First-principles data

Crystal  Symmetry  Functional  Phonon contribution to the Helmholtz free energy (T = 50 K) [meV atom⁻¹]  Phonon contribution to the Helmholtz free energy (T = 100 K) [meV atom⁻¹]  Phonon contribution to the Helmholtz free energy (T = 200 K) [meV atom⁻¹]  Phonon contribution to the Helmholtz free energy (T = 298 K) [meV atom⁻¹]  Phonon contribution to the Helmholtz free energy (T = 600 K) [meV atom⁻¹]  Phonon contribution to the Helmholtz free energy (T = 1000 K) [meV atom⁻¹]
hydroxylborite (Mg3(BO3)(OH)3)  -  r2SCAN  137  137  133  123  64  -63
Ti2Se  Pnma  r2SCAN  39  37  24  1  -113  -322
Cs2PuO2Cl4  C2/m  r2SCAN+rVV10  33  26  -1  -37  -192  -455
MgAl2Se4  I-42m  r2SCAN+rVV10  38  34  17  -10  -136  -360